DFT results

| Compound | Symmetry | Method | Result |
|---|---|---|---|
| SnGe7 | P63mc | the study of doping limits (r2SCAN, against HSE06's band edges) | lowest Fermi level attainable by p-type doping, referenced to the VBM -1.63 eV; n-type Fermi-level limit below E_C -0.75 eV |
| Li3MgZnAl7Sb4Te8 | P1 | the study of doping limits (r2SCAN+rVV10, against HSE06's band edges) | lowest Fermi level attainable by p-type doping, referenced to the VBM 0.68 eV; n-type Fermi-level limit below E_C 0.70 eV; doping limit (lesser of n-type and p-type) 0.68 eV |